Q: What does r2SCAN+U+rVV10 shifted to the HSE06 gap give for CsMnBr₂Cl in P4/mmm, no. 123?
A: The ordinary refractive index at 589 nm is 1.92 and the nc(589 nm) is 1.87.

Q: What does MACE-MPA-0 (machine-learned potential) give for Ca₃Cu₃As₂Sb in P6̄2m, no. 189?
A: The elastic stiffness coefficient c44 is 45.01 GPa, the νH is 0.256, the longitudinal wave velocity of the polycrystalline aggregate is 4.531 km/s, the polycrystalline transverse sound velocity is 2.595 km/s and the θD from the mean sound velocity is 315.7 K.